First-principles data

TM run on Na4Ag2PSb in Amm2, S(Sb), 1 of 4 replaced (remark: doubtful: it includes the strain energy of another functional's geometry) finished: substitutional energy = -0.57 eV
r²SCAN-L run on RaI4 in P-1, Br(I) (site 2 of 4), 1 of 24 replaced (remark: doubtful: it includes the strain energy of another functional's geometry) finished: substitutional energy = -0.43 eV
PET-OMat-S (machine-learned potential) run on Sc3InO2 in Pmmn, Cd(In), 1 of 4 replaced finished: substitutional energy = 0.35 eV
rVV10 run on Sc5Si3 in P63/mcm, In(Sc) (8-fold site), 1 of 30 replaced (remark: doubtful: it includes the strain energy of another functional's geometry) finished: substitutional energy = 1.75 eV
r²SCAN+SOC run on Sc4C2SSe in P-6m2, P substituting for C, 1 in 8 (remark: doubtful: it includes the strain energy of another functional's geometry) finished: substitutional energy = -1.23 eV
r2SCAN run on Hg3Zn2Te5 in Cm, Cu(Zn), 1 of 6 replaced finished: substitutional energy = 1.08 eV
PET-OMat-S (machine-learned potential) run on B2 PdIn, Ca(In), 1 of 16 replaced finished: substitutional energy = -0.84 eV
HSE06 run on Ni3Si in Pm-3m, Pb substituting for Si, 1 in 8 finished: substitutional energy = 2.76 eV
BEEF-vdW run on CaZn2Si2 in I4/mmm, Al(Si), 1 of 10 replaced (remark: doubtful: it includes the strain energy of another functional's geometry) finished: substitutional energy = -0.05 eV
HSE06 run on In2Ga2P3As in Cm, Al(In) (next to 4 P), 1 of 8 replaced (remark: doubtful: it includes the strain energy of another functional's geometry) finished: substitutional energy = -0.79 eV
N12 run on BaCa2Mg in C2/m, Cs(Ba), 1 of 8 replaced (remark: doubtful: it includes the strain energy of another functional's geometry) finished: substitutional energy = 1.32 eV
PBEsol run on Sc3AlN2 in P63/mmc, As(N), 1 of 16 replaced finished: substitutional energy = 4.25 eV
PBEsol run on ScIrCoGa in F-43m, La(Sc), 1 of 8 replaced finished: substitutional energy = 2.63 eV
LDA run on BeH2O2 in P212121, Au(Be), 1 of 8 replaced (remark: doubtful: it includes the strain energy of another functional's geometry) finished: substitutional energy = 8.75 eV
BLYP run on Sr2CaO3 in Fddd, Na(Ca), 1 of 4 replaced (remark: doubtful: it includes the strain energy of another functional's geometry) finished: substitutional energy = 4.37 eV
MACE-MPA-0 (machine-learned potential) run on α-CdP2, Fe(Cd), 1 of 8 replaced finished: substitutional energy = 0.92 eV
r2SCAN run on TaSi2 in P3212, Li(Si), 1 of 18 replaced finished: substitutional energy = 0.89 eV
SevenNet-0 (machine-learned potential) run on gamma′-TiCo3, Li(Co), 1 of 24 replaced finished: substitutional energy = 0.60 eV
MACE-MPA-0 (machine-learned potential) run on MoNi5 in F-43m, Re(Mo), 1 of 4 replaced finished: substitutional energy = 0.72 eV
PET-MAD-S 1.6 (machine-learned potential) run on A15 Mo3Si, Ta(Mo), 1 of 24 replaced finished: substitutional energy = -0.19 eV
PBEsol run on Mn5Fe3 in Cmmm, Al(Fe) (next to 4 Fe and 8 Mn), 1 of 12 replaced (remark: doubtful) finished: substitutional energy = -0.54 eV
PET-OMAD-S (machine-learned potential) run on MgLa2Al7 in P-4m2, Si(Al) (site 2 of 5), 1 of 28 replaced finished: substitutional energy = 0.10 eV
r2SCAN run on V3Te2 in I4/mmm, P substituting for Te, 1 in 10 (remark: doubtful: it includes the strain energy of another functional's geometry) finished: substitutional energy = -0.50 eV
HSE06 run on Ga4SnSb2Se in I-42m, Bi substituting for Sb, 1 in 10 finished: substitutional energy = 0.48 eV
MACE-MPA-0+D3(BJ) (machine-learned potential) run on Hf4S5Se3 in P3m1, Nb substituting for Hf (site 2 of 4), 1 in 12 finished: substitutional energy = 1.99 eV
AM05 run on Ca2MgCu3As4 in P-4m2, Ni(Cu) (4-fold site), 1 of 12 replaced (remark: doubtful: it includes the strain energy of another functional's geometry) finished: substitutional energy = 0.05 eV
LDA run on scheelite-type ScVO4, Zn(Sc), 1 of 10 replaced (remark: doubtful: it includes the strain energy of another functional's geometry) finished: substitutional energy = 8.24 eV
HSE06 run on wurtzite-derived Mg2PN3, Co(Mg), 1 of 12 replaced finished: substitutional energy = 1.58 eV
r²SCAN+SOC run on Pb4SnSSe4 in R3m, Cl(S), 1 of 4 replaced (remark: doubtful: it includes the strain energy of another functional's geometry) finished: substitutional energy = -0.54 eV
PBEsol run on Sn2Si5 in P1, Ge(Si) (site 7 of 10), 1 of 20 replaced finished: substitutional energy = -0.01 eV
r²SCAN+rVV10 run on α-KTe, Rb substituting for K (site 1 of 2), 1 in 18 (remark: doubtful: it includes the strain energy of another functional's geometry) finished: substitutional energy = 0.02 eV
HSE06+D3(BJ) run on Hf3VS8 in P2/m, Nb(Hf) (site 1 of 3), 1 of 6 replaced finished: substitutional energy = 2.32 eV